formula	space group	method	remark	result
trigonal SrBe2As2	P-3m1, no. 164	r2SCAN meta-GGA	-	total magnetic moment per formula unit 0.00 Bohr magnetons
monoclinic Li2CaHfO4	C2/m, no. 12	DFT (PBEsol)	-	magnetic moment per formula unit 0.00 μB
rhombohedral YMoF6	R-3, no. 148	r²SCANh	-	net moment 0.00 μB/formula unit
hexagonal FeBC	P6_3mc, no. 186	DFT-LDA	another spin order may be lower	net magnetic moment 2.33 μB/formula unit
B82-Zr2Al	-	r2SCAN meta-GGA	-	magnetic moment 0.00 μB/formula unit
hexagonal BaYPd8B2	P6/mmm, no. 191	r2SCAN meta-GGA	-	total magnetic moment 0.00 μB per formula unit
rhombohedral TiGaO3	R3c, no. 161	DFT-LDA	another spin order may be lower	magnetic moment 0.99 μB/formula unit
Mn3AlC	Pm-3m	rSCAN	other calculations of this phase find no net moment	magnetic moment 7.58 μB per formula unit
cubic Cu4Zn3Ga	Im-3m, no. 229	r2SCAN meta-GGA	-	net magnetic moment 0.00 μB/formula unit
HfNbMn2	Fm-3m	mBEEF	-	magnetic moment per formula unit 0.28 μB
orthorhombic Cs2CuCl4	Pnma, no. 62	r²SCAN+rVV10	the magnetic order is undecided	magnetic moment 0.00 μB/formula unit
cubic Mn2Co3NiGe2	Pn-3m, no. 224	r2SCAN meta-GGA	-	magnetic moment 11.00 μB per formula unit
LaPaO4	R-3m	HSE06 hybrid DFT	-	total spin moment per formula unit 0.00 μB
ZnNi5	Cmmm	optB86b-vdW	-	total magnetic moment per formula unit 1.89 Bohr magnetons
monoclinic FeTaTe3	P2_1/m, no. 11	r²SCAN+D3(BJ)	other calculations of this phase find no net moment	total magnetic moment 2.21 μB per formula unit
cubic MnZrF6	-	r²SCAN+U	-	total spin moment 0.00 μB per formula unit
FeB	Cmcm	HSE06 hybrid DFT	-	total magnetic moment per formula unit 2.84 μB
FeC2N2S2	C2/m	DFT-LDA	not the ground state	net moment per formula unit 3.98 μB
Cu2Co2N	P4/mmm	rSCAN	another spin order may be lower	magnetic moment per formula unit 3.22 μB
orthorhombic BPS4	I222, no. 23	r²SCANh	-	net moment per formula unit 0.00 μB
trigonal YHf3N4	P-3m1, no. 164	r2SCAN meta-GGA	-	total magnetic moment 0.00 μB per formula unit
rhombohedral LiAc2TaO6	R-3, no. 148	r2SCAN meta-GGA	-	net magnetic moment 0.00 μB per formula unit
WIrBeB3	Pmc21	r2SCAN meta-GGA	-	net moment 0.00 μB/formula unit
rhombohedral SmSc(BO3)2	R-3, no. 148	HSE06 hybrid DFT	4f moments left out	net magnetic moment 0.00 μB/formula unit